{"compound": "cubic Ra6PuO8", "space_group": "Fm-3m, #225", "method": "r²SCAN+U", "magnetic moment on the plutonium atom [μ_B]": 3.60}
{"compound": "Mg2TaVO6", "space_group": "R3", "method": "r²SCAN+U and HSE06", "remark": "signs depend on the cell's orientation", "piezoelectric strain coefficient d11 [pC/N]": 2.1, "piezoelectric strain coefficient d14 [pC/N]": 1.9, "piezoelectric strain coefficient d15 [pC/N]": -5.7, "piezoelectric strain coefficient d22 [pC/N]": -0.2, "piezoelectric strain coefficient d31 [pC/N]": -1.5, "piezoelectric strain coefficient d33 [pC/N]": 3.4}
{"compound": "tetragonal LaCuOS", "space_group": "P4/nmm, #129", "system": "Mg_Cu", "method": "r²SCAN with HSE06 band edges", "remark": "further charges may be stable", "transition level (−/+) above Ev [eV]": 2.51, "transition level (−/+) below Ec [eV]": 0.39}
{"compound": "tetragonal MnNiGa2", "space_group": "P4/mmm, #123", "method": "r²SCAN + spin-orbit coupling", "mL(Ni) with spins along the c direction [μ_B]": 0.034, "orbital magnetic moment of nickel with spins along the a axis [μ_B]": 0.033}